Computed values

When Ba₃B₂Ti₃O₁₂ (P6̄2m, #189) is calculated with PET-OMat-S+D3(BJ) (machine-learned potential), the cell volume V is 259.1 Å³ and the number of formula units Z is 1.
When RuRh₄Ga₅ (R3̄m, #166) is calculated with r²SCAN, the volume of the unit cell (hexagonal axes) is 404.4 Å³ and the number of formula units Z is 3.
When Ge (germanium) (C2/m, #12) is calculated with GFN1-xTB (tight binding), the cell volume (16 atoms) is 402.5 Å³ and the volume per atom is 25.16 Å³.
We ran r²SCAN on HfAlSi (Cmcm, #63) and found that its volume of the conventional unit cell is 203.4 Å³ and its number of formula units Z is 4.
We ran r²SCAN+D4 on Bi₂GeS₄ (R3̄m, #166) and found that its conventional cell volume (hexagonal axes, 21 atoms) is 516.8 Å³.
We ran r²SCAN on CeAl₂ (cerium dialuminide) (I4₁/amd, #141) and found that its unit cell volume is 295.0 Å³ and its number of formula units Z is 4.
When rocksalt lanthanum antimonide (Fm3̄m, #225) is calculated with PBE, the volume of the conventional unit cell (8 atoms) is 280.7 Å³ and the volume per atom is 35.08 Å³.
When LaZn₅ (P6/mmm, #191) is calculated with r²SCAN, the unit cell volume is 107.1 Å³, the number of formula units Z is 1 and the volume per atom is 17.85 Å³.
When HgSnSe₂ (P3m1, #156) is calculated with r²SCAN+rVV10, the volume of the unit cell (4 atoms) is 113.3 Å³.
We ran r²SCAN on TlGaThSe4 (P4/nbm) and found that its volume of the conventional unit cell (Z = 2) is 396.3 Å³.
We ran optB88-vdW on TiNbGe₂Si₂ (F222, #22) and found that its cell volume is 378.7 Å³ and its number of atoms in the cell is 24.
We ran r²SCAN+rVV10 on CsCl-type cesium iodide (Pm3̄m, #221) and found that its unit cell volume is 93.36 Å³ and its number of formula units Z is 1.
We ran r²SCAN+rVV10 on K10Sn(PO4)4 (P1) and found that its unit cell volume is 514.3 Å³, its number of atoms in the cell is 31 and its volume per atom is 16.59 Å³.
When ordered Mg₀.₂₅Cd₀.₇₅Te (P3m1, #156) is calculated with PBE, the unit-cell volume (8 atoms) is 286.7 Å³.
When K₂LiNbO₄ (I4̄, #82) is calculated with MACE-MPA-0 (machine-learned potential) (remark: doubtful: it relaxed to a cell whose proportions differ from the given one's by over 8%), the unit cell volume (16 atoms) is 281.4 Å³.
We ran r²SCAN on ZrRhPdCu (Pmmm, #47) and found that its volume of the conventional unit cell is 60.24 Å³ and its number of atoms in the cell is 4.
We ran PBEsol on Bi₅Ir₂O₁₂ (C2/m, #12) and found that its volume of the conventional unit cell is 545.3 Å³ and its number of atoms in the cell is 38.
We ran r²SCAN on B1 indium nitride and found that its cell volume (Z = 4) is 101.4 Å³.
When AuCu₂SbO₄ (P2/m, #10) is calculated with RPBE, the cell volume V is 116.1 Å³, the number of atoms in the cell is 8 and the volume per atom is 14.52 Å³.
When BaSrHfTiO₆ (Pmmm, #47) is calculated with PBE, the volume of the unit cell is 136.6 Å³, the number of formula units Z is 1 and the volume per atom is 13.66 Å³.
We ran HSE06+D3 on YOI (R-3m) and found that its unit-cell volume (hexagonal axes) is 402.1 Å³, its number of atoms in the cell is 18 and its volume per atom is 22.34 Å³.
We ran PET-OMAD-S (machine-learned potential) on rocksalt lithium chloride and found that its unit cell volume (Z = 4) is 129.9 Å³.
We ran PBE on Ir₂Hg₂O₇ (Fd3̄m, #227) and found that its cell volume (Z = 8) is 1097 Å³.
When RaAl(BO3)F2 (P-62c) is calculated with r²SCAN, the unit-cell volume (16 atoms) is 204.6 Å³ and the volume per atom is 12.79 Å³.
When Sn₂VS₃Te₃ (P3m1, #156) is calculated with rev-vdW-DF2, the volume of the unit cell is 227.0 Å³ and the number of formula units Z is 1.
We ran EAM (force field) on Al (aluminum) (Cmcm, #63) (remark: doubtful: it relaxed to a cell whose proportions differ from the given one's by over 8%) and found that its unit-cell volume (4 atoms) is 72.45 Å³.
When In₂GaAlP₂As₂ (Cm, #8) is calculated with GFN1-xTB (tight binding), the cell volume is 382.0 Å³ and the number of formula units Z is 2.
When LiScO₂ (lithium scandate) (I4₁/amd, #141) is calculated with r²SCAN, the cell volume V is 162.7 Å³, the number of formula units Z is 4 and the volume per atom is 10.17 Å³.
We ran r²SCAN+U on Li₅CoFe₂O₈ (C2, #5) and found that its unit cell volume is 272.0 Å³, its number of formula units Z is 2 and its volume per atom is 8.500 Å³.
We ran PBE on η-AuSn₄ (Ccce, #68) and found that its conventional cell volume (Z = 4) is 522.9 Å³ and its volume per atom is 26.14 Å³.
We ran MACE-MPA-0 (machine-learned potential) on Co₇CuNi₂ (P3m1, #156) and found that its unit cell volume (Z = 1) is 110.1 Å³ and its volume per atom is 11.01 Å³.
We ran rVV10 on VF5 (Cc) (remark: doubtful: two programs disagree under rVV10) and found that its cell volume V is 338.4 Å³ and its number of atoms in the cell is 24.